Calculated properties

[r2SCAN meta-GGA] orthorhombic TiMoSi4 [F222]: magnetic moment = 0.00 μB/formula unit
[HSE06 hybrid DFT] cubic MoCu3S4 [P-43m]: magnetic moment = 1.00 μB/formula unit
[r2SCAN+rVV10] trigonal Sn2GeO6 [P321]: magnetic moment = 0.00 μB/formula unit
[r2SCAN meta-GGA] orthorhombic La4O4Se3 [Amm2]: magnetic moment = 0.00 μB/formula unit
[r2SCAN meta-GGA] hexagonal ZnZrN2 [P63mc]: magnetic moment = 0.00 μB/formula unit
[r2SCANh] full-Heusler Pd2HfGa: magnetic moment = 0.00 μB/formula unit
[r2SCAN+rVV10] orthorhombic Fe3PtB2 [Amm2]: magnetic moment = 0.00 μB/formula unit
[r2SCAN+rVV10] Mn2GeTaSe6 [P21/m] (remark: the magnetic order is undecided): magnetic moment = 4.04 μB/formula unit